{"formula": "MgPt4Ga4", "sg": "R-3m", "xc": "DFT-r2SCAN", "density ρ [g/cm3]": 12.49, "E_hull (compound itself excluded from the hull) [meV per atom]": 78, "cohesive energy (E_coh) [eV atom⁻¹]": 4.63, "N(E_F) [per eV per atom]": 0.40}
{"formula": "MnCrTe2", "sg": "P-3m1", "xc": "r²SCAN+rVV10", "density ρ [g/cm3]": 6.38, "E_hull (compound itself excluded from the hull) [meV per atom]": 68, "cohesive energy (E_coh) [eV atom⁻¹]": 3.46, "N(E_F) [per eV per atom]": 0.47}
{"formula": "Li3Mn2Sb3O12", "sg": "P1", "xc": "r²SCAN+U", "density ρ [g/cm3]": 5.16, "E_hull (compound itself excluded from the hull) [meV per atom]": 26}
{"formula": "orthorhombic thulium orthochromite", "xc": "r²SCAN+U", "density ρ [g/cm3]": 8.40, "E_hull (compound itself excluded from the hull) [meV per atom]": -43}
{"formula": "La3Pt2", "sg": "Pm-3m", "xc": "r²SCAN+rVV10", "density ρ [g/cm3]": 7.89, "E_hull (compound itself excluded from the hull) [meV per atom]": 793, "cohesive energy (E_coh) [eV atom⁻¹]": 5.22, "N(E_F) [per eV per atom]": 1.51}
{"formula": "Na2BaMg(PO4)2", "sg": "P-3", "xc": "DFT-r2SCAN", "density ρ [g/cm3]": 3.90, "E_hull (compound itself excluded from the hull) [meV per atom]": -28, "cohesive energy (E_coh) [eV atom⁻¹]": 5.34}
{"formula": "Ni2Cr2S5", "sg": "C2/m", "xc": "DFT-r2SCAN", "density ρ [g/cm3]": 4.34, "E_hull (compound itself excluded from the hull) [meV per atom]": 61, "cohesive energy (E_coh) [eV atom⁻¹]": 4.19}
{"formula": "LiNdS2", "sg": "R-3m", "xc": "r²SCAN+rVV10", "density ρ [g/cm3]": 4.09, "E_hull (compound itself excluded from the hull) [meV per atom]": 27}
{"formula": "Ag2SeO3", "sg": "Cm", "xc": "rev-vdW-DF2", "density ρ [g/cm3]": 6.00, "E_hull (compound itself excluded from the hull) [meV per atom]": 64, "measured": "Ag2SeO3 (P21/c): density 5.93 g/cm³ (298 K)"}
{"formula": "Cs2WBr6", "sg": "P4/mmm", "xc": "r²SCAN+rVV10", "density ρ [g/cm3]": 5.20, "E_hull (compound itself excluded from the hull) [meV per atom]": 153, "cohesive energy (E_coh) [eV atom⁻¹]": 3.26, "N(E_F) [per eV per atom]": 0.27}
{"formula": "CoF2 (cobalt(II) fluoride)", "sg": "I-42d", "xc": "r²SCAN+U", "density ρ [g/cm3]": 2.39, "E_hull (compound itself excluded from the hull) [meV per atom]": 251, "measured": "CoF2 (tetragonal, P42/mnm): density 4.46 g/cm³"}
{"formula": "LaNiZn", "sg": "Pnma", "xc": "DFT-PBE", "density ρ [g/cm3]": 7.30, "E_hull (compound itself excluded from the hull) [meV per atom]": 4, "cohesive energy (E_coh) [eV atom⁻¹]": 3.75, "N(E_F) [per eV per atom]": 0.75}
{"formula": "Rb4Fe5O10", "sg": "I-4", "xc": "r²SCAN+U", "density ρ [g/cm3]": 3.98, "N(E_F) [per eV per atom]": 0.553}
{"formula": "LuYCl3", "sg": "C2/m", "xc": "r²SCAN+rVV10", "density ρ [g/cm3]": 4.96, "E_hull (compound itself excluded from the hull) [meV per atom]": -2, "cohesive energy (E_coh) [eV atom⁻¹]": 4.75}
{"formula": "VOs", "sg": "Pm-3m", "xc": "DFT-r2SCAN", "density ρ [g/cm3]": 14.69, "cohesive energy (E_coh) [eV atom⁻¹]": 6.72, "N(E_F) [per eV per atom]": 0.76}
{"formula": "EuOs4Al2Si2", "sg": "I4/mmm", "xc": "DFT-r2SCAN", "density ρ [g/cm3]": 12.09, "E_hull (compound itself excluded from the hull) [meV per atom]": 122, "cohesive energy (E_coh) [eV atom⁻¹]": 6.13, "N(E_F) [per eV per atom]": 0.93}
{"formula": "AgAuCd2", "sg": "Fm-3m", "xc": "DFT-r2SCAN", "density ρ [g/cm3]": 11.75, "E_hull (compound itself excluded from the hull) [meV per atom]": 1, "cohesive energy (E_coh) [eV atom⁻¹]": 2.27, "N(E_F) [per eV per atom]": 0.24}
{"formula": "TlF (thallium fluoride)", "sg": "Fm-3m", "xc": "rev-vdW-DF2", "density ρ [g/cm3]": 8.45, "measured": "TlF (Pbcm): density 8.23 g/cm³ (277 K)"}
{"formula": "Ruddlesden-Popper strontium orthotitanate", "sg": "I4/mmm", "xc": "DFT-r2SCAN", "density ρ [g/cm3]": 5.01, "E_hull (compound itself excluded from the hull) [meV per atom]": -11, "cohesive energy (E_coh) [eV atom⁻¹]": 6.15, "measured": "density 4.7 g/cm³"}
{"formula": "Hf6TcH", "sg": "I-4m2", "xc": "DFT-r2SCAN", "density ρ [g/cm3]": 12.94, "E_hull (compound itself excluded from the hull) [meV per atom]": 74, "cohesive energy (E_coh) [eV atom⁻¹]": 6.03, "N(E_F) [per eV per atom]": 0.95}
{"formula": "La(CN2)Br", "sg": "P2_1/m", "xc": "DFT-r2SCAN", "density ρ [g/cm3]": 5.04, "E_hull (compound itself excluded from the hull) [meV per atom]": -33, "cohesive energy (E_coh) [eV atom⁻¹]": 5.81}
{"formula": "Tl4GeTe3", "sg": "I4/mcm", "xc": "DFT-PBE", "density ρ [g/cm3]": 8.26, "E_hull (compound itself excluded from the hull) [meV per atom]": 72, "cohesive energy (E_coh) [eV atom⁻¹]": 2.56, "N(E_F) [per eV per atom]": 0.019}
{"formula": "Sr4Co3O9", "sg": "Cm", "xc": "r²SCAN+U", "density ρ [g/cm3]": 5.49}
{"formula": "Zn2B2O5", "sg": "C2", "case": "no spin", "xc": "DFT-r2SCAN", "density ρ [g/cm3]": 3.22, "cohesive energy (E_coh) [eV atom⁻¹]": 5.36}
{"formula": "Ac2MgAuO6", "sg": "C2/m", "xc": "DFT-r2SCAN", "density ρ [g/cm3]": 9.42, "cohesive energy (E_coh) [eV atom⁻¹]": 5.39}
{"formula": "Tl4OBr2", "sg": "I4/mmm", "xc": "r²SCAN+rVV10", "density ρ [g/cm3]": 7.22, "E_hull (compound itself excluded from the hull) [meV per atom]": 169, "cohesive energy (E_coh) [eV atom⁻¹]": 2.84}
{"formula": "LiCu3SeS", "sg": "P21/m", "xc": "DFT-r2SCAN", "density ρ [g/cm3]": 4.39, "cohesive energy (E_coh) [eV atom⁻¹]": 3.56}
{"formula": "Ta5Ni4As4", "sg": "I4/m", "xc": "DFT-r2SCAN", "density ρ [g/cm3]": 12.82, "E_hull (compound itself excluded from the hull) [meV per atom]": 48, "cohesive energy (E_coh) [eV atom⁻¹]": 5.84, "N(E_F) [per eV per atom]": 0.39}
{"formula": "NaZnN", "sg": "P-6m2", "xc": "DFT-r2SCAN", "density ρ [g/cm3]": 4.13, "cohesive energy (E_coh) [eV atom⁻¹]": 2.54, "N(E_F) [per eV per atom]": 0.011}
{"formula": "CsMn2Zn2Sb3", "sg": "P6_3/mmc", "xc": "r²SCAN+rVV10", "density ρ [g/cm3]": 5.50, "cohesive energy (E_coh) [eV atom⁻¹]": 2.70}
{"formula": "Cu2MgO4", "sg": "C2/m", "xc": "r²SCAN+rVV10", "density ρ [g/cm3]": 5.13, "cohesive energy (E_coh) [eV atom⁻¹]": 4.35}
{"formula": "BaCrAs", "sg": "P4/nmm", "xc": "r²SCAN+rVV10", "density ρ [g/cm3]": 5.74, "E_hull (compound itself excluded from the hull) [meV per atom]": 112, "cohesive energy (E_coh) [eV atom⁻¹]": 3.79, "N(E_F) [per eV per atom]": 0.08}